Computed values

Within r2SCAN0, CsIO3 in R3m, #160 is found to have a net moment per formula unit of 0.00 μB. WMnSr2O6 in P21/c, #14 was studied in DFT-PBE, where its net moment per formula unit equals 0.00 μB. Mn2Ba3O5F2 in I4/mmm, #139 was studied in DFT-r2SCAN (remark: other calculations of this phase find no net moment), where its net moment per formula unit equals 8.00 μB. Within DFT-r2SCAN, Ba2Mg6Si3 in C2/m is found to have a net moment per formula unit of 0.00 μB.